Formula & Space group & Method & Result & expt. \\
\hline
c-zirconium(IV) nitride & - & HSE & calculated min. direct gap 1.55 eV & band gap 1.6 eV (cubic (c-Zr3N4)) \\
NaSrP3O9 & #2 & r²SCAN & high-frequency edge of the phonon DOS 1335 cm^-1; zone-center wavenumber νLO of the highest longitudinal mode 1334 cm^-1; average phonon frequency ⟨ω⟩ 496 cm^-1; Debye temperature from the mean lattice vibrational frequency 951 K; largest phonon band gap 95 cm^-1; ZPE 92.2 meV/atom & - \\
Y2Ir3Al9 & Cmcm & r²SCAN & real part ε1 of the complex permittivity for 633 nm light 14; ε″(633 nm) 14 & - \\
Tl2PuSnS4 (thallium plutonium tin sulfide) & #10 & r2SCAN+rVV10 & mean Bader effective charge QB of Tl 0.59 e; mean Bader effective charge QB of Pu 1.89 e; mean Bader effective charge QB of Sn 1.17 e; mean Bader effective charge QB of S -1.06 e & - \\